DFT results

wurtzite ZnO in #186, zinc divacancy (Vac_Zn–Vac_Zn) | PBE0 (remark: the host may rearrange around v_Zn–v_Zn(0)) | binding energy ((Vac_Zn–Vac_Zn)⁰ from Vac_Zn⁰ + Vac_Zn⁰, positive means attraction) 1.48 eV
MgIn9Bi2 in P4/mmm | r2SCAN | NN In–In separation 3.22 Å | closest Mg–In contact distance 3.22 Å | closest In–Bi contact distance 3.25 Å
As1 Hg1 I3 Zn2 in #6, +2.4% isotropic strain within the (010) plane | LDA | lowest Γ-point phonon frequency excluding acoustic modes (imaginary reported as negative) 25.80 cm⁻¹
Ce2 Ni5 Zn2 in #166 | r2SCAN | real dielectric function ε_1(633 nm) -6.7 | ε″(633 nm) 26
Ca1 Ge4 La1 Pd2 in #38 | r2SCAN | unscreened Drude plasma energy 4.71 eV | lowest principal unscreened plasma frequency 2.94 eV | energy of the lowest-lying plasmon 13.22 eV | −Re(ε)/Im(ε) at a wavelength of 633 nm 0.03 | percentage of solar radiation absorbed by an opaque slab 43 % | daylight transmission at 10 nm thickness 34 %
MgTl2Po2 in Ibam | r²SCAN+rVV10 | number of electrons in occupied 6s states per Tl atom 1.9 | VBM-referenced center of mass of the occupied Tl 6s partial DOS -5.08 eV | number of electrons in occupied 6p states per Tl atom 1.2 | VBM-referenced center of mass of the occupied Tl 6p partial DOS -2.90 eV | number of electrons in occupied 6p states per Po atom 4.6 | VBM-referenced center of mass of the occupied Po 6p partial DOS -1.73 eV
Al2 Ni1 Pt1 in #123 | r2SCAN | mean interband ε″ (800–2500 nm) 10
wadeite (K₂ZrSi₃O₉), Si-on-Zr antisite defect (Si_Zr) | r²SCAN with HSE06 band edges | N_unpaired (q = +1) 1 | N_unpaired (q = 0) 0.00